First-principles data

Within r²SCAN, ScGa6Al2 in No. 14 is found to have a principal EFG component Vzz at the Sc site of -1.08 ×10²¹ V/m², a η of the EFG at Sc of 0.34, an unsigned quadrupole coupling constant (QCC) of Sc of 5.76 MHz, a Sc NQR frequency ν_NQR (highest line) of 1.22 MHz, a principal EFG component Vzz at the Al site of 1.52 ×10²¹ V/m² and a η of the EFG at Al of 0.89.
Hf2ZrTa3Mn6 in No. 65 was studied in r²SCAN, where its theoretical E_gap equals 0.00 eV.
Gd2CuO4 in No. 139 was studied in r²SCAN+U, where its maximum atomic magnetic moment μ_max equals 6.85 μB, its net magnetization equals 0.00 T and its energy of the lowest non-ferromagnetic order relative to the ferromagnetic state equals -59 meV per magnetic atom.
Ni3CuGa2 in No. 123 was studied in r²SCAN, where its unsigned quadrupole coupling constant (QCC) of Ga equals 1.12 MHz and its Ga NQR frequency ν_NQR (highest line) equals 0.562 MHz.
Y2Co3NiGe4 in No. 115 was studied in r²SCAN, where its principal EFG component Vzz at the Y site equals 2.42 ×10²¹ V/m², its η of the EFG at Y equals 0.22, its principal EFG component Vzz at the Ni site equals -0.87 ×10²¹ V/m², its η of the EFG at Ni equals 0.00, its unsigned quadrupole coupling constant (QCC) of Ni equals 3.40 MHz and its Ni NQR frequency ν_NQR (highest line) equals 1.70 MHz.
Within r²SCAN, a disordered solid solution of BxRu1−xAs (x = 0.933) in No. 216 is found to have an enthalpy of mixing of 66.3 meV/atom, an interaction parameter Ω of 2.130 eV per shared site, a density of 5.40 g/cc and a deviation from Vegard's law, (V − V_Vegard)/V_Vegard of 0.4 %.
HfGe in No. 63 was studied in r²SCAN, where its incompressibility equals 136 GPa.
Fe2Se3S in Pm was studied in r²SCAN, where its static relative permittivity equals 22.7.
Within r²SCAN, Zr12Zn3Al in No. 123 is found to have a Re(ε) at 633 nm of -4.6 and a dielectric loss factor ε″ at 633 nm wavelength of 23.
Within r²SCAN, Ba2CrO5 in No. 12 is found to have a net magnetization of 0.00 μB/atom.
Within r²SCAN, Pb2IrF8 in C2/m is found to have a shortest Ir–F bond length of 1.91 angstrom and a shortest Pb–F bond length of 2.35 angstrom.
Within r²SCAN with HSE06 band edges, Ni on the Mg site (Ni_Mg) in Mg3V2O8 in No. 166 is found to have a (+1/+2) level relative to the valence band maximum of 0.82 eV, a (+1/+2) level's depth below the conduction band minimum of 4.16 eV, a (0/+1) level relative to the valence band maximum of 1.31 eV, a (0/+1) level's depth below the conduction band minimum of 3.66 eV and a (−1/0) level relative to the valence band maximum of 4.32 eV.
Within r²SCAN+D3(BJ), AlPSSe3 in No. 1 is found to have a lowest zone-centre optic mode frequency (negative when imaginary) of 67.16 1/cm, a mean electronic dielectric constant ε∞ of 5.789 and a long-wavelength refractive index n∞ averaged over polarisation directions of 2.406.
Within r²SCAN+U, the (111) face of Ba4Ti11O26 in No. 1 is found to have a γ_surf of 0.92 J/m².
Sc6FeCo in No. 139 was studied in r²SCAN, where its CIELAB lightness equals 73, its CIELAB a* equals -1, its b* value equals -3 and its CIELAB chroma C* equals 4.
BeSnN2 in I-42d was studied in r²SCAN, where its theoretical E_gap equals 1.71 eV.